compound  space group  functional  result
HgCa2O2I2  C2/m  r²SCANh  calculated minimum direct band gap 3.746 eV; median of the optical transition energies 7.316 eV
Hg3SbI3  Pm  HSE06  calculated minimum direct band gap 0.860 eV